First-principles data

V2Ta4C3N3 [P3m1]
functional: PBEsol
conventional cell volume (12 atoms): 123.0 Å³

α′-CoFe
functional: EAM (force field)
conventional cell volume (2 atoms): 22.75 Å³

cubic cesium cadmium trichloride
functional: PET-OMAD-S (machine-learned potential)
conventional cell volume: 141.1 Å³
number of formula units Z: 1

NbHfO₄ [C2/c, monoclinic]
functional: r2SCAN
conventional cell volume (Z = 4): 266.9 Å³

Zn₂MoO₇Te [P2₁, monoclinic]
functional: vdW-DF3-opt2
conventional cell volume (22 atoms): 311.5 Å³

LuNpO4 [P4/mmm]
functional: r2SCAN+U
conventional cell volume (Z = 1): 73.50 Å³

ZnMn [Pm-3m, cubic]
functional: r2SCAN
remark: doubtful
conventional cell volume: 28.50 Å³
number of atoms in the cell: 2

RhSr₂H₅ [I4mm, tetragonal]
functional: r2SCAN+rVV10
conventional cell volume (16 atoms): 216.6 Å³